DFT results

[hybrid DFT (HSE06)] monoclinic hafnium oxide, complex formed by a vacant Hf site and a S-on-O substitution (remark: S_O–v_Hf(0) can rearrange into a lower defect; S_O–v_Hf can rearrange into a lower defect): metastable acceptor ionization energy (0/−1) = 3.70 eV, metastable (0/−1) defect level below the bottom of the conduction band = 1.99 eV
[r2SCAN+U] SmMn(SeO₃)₂Cl (P1̄): vibrational free energy at 50 K = 60 meV atom⁻¹, vibrational free energy at 100 K = 57 meV atom⁻¹, vibrational free energy at 200 K = 44 meV atom⁻¹, vibrational free energy at 298 K = 23 meV atom⁻¹, vibrational free energy at 600 K = -79 meV atom⁻¹, vibrational free energy at 1000 K = -271 meV atom⁻¹
[hybrid DFT (HSE06)] Sr₂Au₄SnGe₃ (P4̄m2): calculated band gap = 0.00 eV
[DFT (r2SCAN)] CaPdIn (P-62m): bulk modulus K = 69 GPa
[B3LYP] CaBeSn₂P₄ (I4̄): calculated band gap = 1.82 eV
[hybrid DFT (HSE06)] AgBi₁₂Ga₁₁O₄₈ (Cmmm): calculated band gap = 0.78 eV
[r2SCAN with spin–orbit coupling] C5H7ClNO4PZn (P21/c): VB spin splitting = 0.00 meV, valence-band spin-splitting constant = 0.00 eV Å, CB spin splitting = 0.00 meV, coefficient α of the linear-in-k spin splitting in the conduction band = 0.00 eV Å
[DFT (r2SCAN)] Rb3KAg2H6 (P-3m1): energy separation between the two highest valence bands = 0.00 eV
[r2SCAN+rVV10] Rb4LiPa3S8 (R-3m): formation energy = -1.73 eV/atom
[r2SCAN+rVV10] K₂MgF₄ (I4/mmm): volumetric mass density = 2.93 g cm⁻³, energy above the convex hull of competing phases = -1 meV atom⁻¹, crystal binding energy relative to isolated atoms = 4.47 eV/atom; vs experiment: density = 2.88 g/cm³ (pycnometry)
[DFT (r2SCAN)] Ba2SrAu2 (P4/mbm): luminous transmittance of a 10 nm thick film = 51 %, spectral extent of optical hyperbolicity = 0.00 eV, avg. Im ε_inter for λ from 800 to 2500 nm = 35
[SevenNet-0+D3(BJ) (machine-learned potential)] ZnAlAsSe (R3m): lowest zone-centre optic mode frequency (negative when imaginary) = 66.75 cm^-1
[r2SCAN+U] K₃Ca₂MoO₆ (C2/m): hole effective mass along [010] = 28 m_0, mh* (9° from a*) = 41 m_0
[r2SCAN+rVV10] Rb₃BAsP (Cc): 4p-projected electron count per Rb site in the occupied bands = 6.0, occupied Rb 4p band centre relative to the VBM = -11.64 eV, 2p-projected electron count per B site in the occupied bands = 2.6, 4s-projected electron count per As site in the occupied bands = 1.6, occupied As 4s band centre relative to the VBM = -9.37 eV, 4p-projected electron count per As site in the occupied bands = 4.2
[Stillinger-Weber (force field)] Hg₅SSe₄ (R3m): lowest zone-centre optic mode frequency (negative when imaginary) = 26.48 cm^-1
[DFT (r2SCAN)] Ho₂SbO₂ (I4/mmm): bare intraband plasma frequency ħω_p = 4.82 eV, smallest principal Drude plasma energy ħω_p = 0.32 eV, lowest plasmon frequency = 2.33 eV, extent of the optically clear region above the plasmon energy = 0.66 eV, solar absorptance of an opaque sample = 46 %
[r2SCAN+SOC] La2AgAuIn2Ga4 (C2), +0.8% biaxial strain in the (001) plane: density of electronic states g(E) within roughly 0.2 eV on either side of the Fermi level = 0.284 states/eV per atom
[hybrid DFT (HSE06)] Ag2Cu7 (R-3), (11-20) surface, 6.8 Å film (remark: doubtful: it includes the strain energy of another functional's geometry): γ_surf = 1.21 J/m²
[r2SCAN+rVV10 with HSE06 band edges] film of tetragonal molybdenum dioxide (100) on rhombohedral RbNdO₂(0001) (remark: this method failed a lab check: a barrier's change between two metals on one substrate; 4f levels left out): n-SBH = 4.06 eV, p-SBH = 0.725 eV
[r2SCAN shifted to the HSE06 gap] BaZn(CN2)2 (Pbca): direct-transition absorption onset at α = 1 × 10⁴ cm⁻¹ = 5.30 eV, calculated excess of the optical onset over the energy gap = 0.31 eV, direct-transition absorption onset at α = 10 × 10⁴ cm⁻¹ = 5.83 eV, direct optical absorption coefficient α at λ = 589 nm = 0.00 per μm, η_max of an ideal 0.5 μm thick solar cell (direct transitions only) = 0.0 %
[DFT (r2SCAN)] AuInCr₄S₈ (F4̄3m): average on-site harmonic force constant for gold = 47 N/m, average on-site harmonic force constant for indium = 158 N/m, average on-site harmonic force constant for chromium = 191 N/m, average on-site harmonic force constant for sulfur = 155 N/m
[r2SCAN+rVV10] Ba₂ZnAs₂ (Ibam): one-dimensional r.m.s. amplitude of vibration of barium atoms at 0 K = 0.041 Å, one-dimensional r.m.s. amplitude of vibration of zinc atoms at 0 K = 0.047 Å, one-dimensional r.m.s. amplitude of vibration of arsenic atoms at 0 K = 0.045 Å
[r2SCAN+D4] Cd₈S₅SeTe₂ (Pmm2), neutral Se on the Te site, 32-atom supercell, elemental reference states (remark: doubtful: it includes the strain energy of another functional's geometry): formation energy E_f = -0.47 eV
[DFT (PBEsol)] V5Ga (Cmmm): formation energy = -0.13 eV/atom
[DFT (r2SCAN)] Cr2VTe4 (C2/m), (001) surface, ending in half a plane of Cr over Te: WF = 4.58 eV
[DFT (r2SCAN)] Co₂GeAs (P2₁/c): ρλ figure of merit along the worst transport axis = 48.8 ×10⁻¹⁶ Ω m²
[BEEF-vdW] AgMgAsS4 (I-4) (remark: without LO-TO splitting): highest optical phonon frequency at Γ = 374 cm^-1
[r2SCAN+U] ZnNi2O4 (I41/amd): size of the Ni NMR quadrupolar coupling CQ = 18.6 MHz, highest nuclear quadrupole resonance frequency of nickel = 9.45 MHz, electric field gradient Vzz at O = -4.79 ×10²¹ V/m², O quadrupolar asymmetry parameter ηQ = 0.12, size of the O NMR quadrupolar coupling CQ = 2.96 MHz, highest nuclear quadrupole resonance frequency of oxygen = 0.886 MHz
[r2SCAN+rVV10] La6SnS5 (C2/m): bulk modulus K = 77 GPa
[r2SCAN+rVV10] magnesium boron nitride (P4/mmm), In-on-B substitution, sublattice concentration 1/8: energy of substitution = 5.26 eV
[r2SCAN+U] MgFeInO₄ (Imma): ⟨μ_spin(Fe)⟩ including induced moments = 5 μ_B
[MACE-MPA-0 (machine-learned potential)] CrPb₄ (Im3̄m) (remark: not the ground state): lowest zone-centre optic mode frequency (negative when imaginary) = -31.30 cm^-1